{"compound": "Sc3VO6", "space_group": "R-3", "method": "r2SCAN+U", "sum of the elastic compliance constants s11 and s12 at 0 K [1/TPa]": 3.68, "S13 at 0 K [1/TPa]": -2.04, "S33 at 0 K [1/TPa]": 6.27}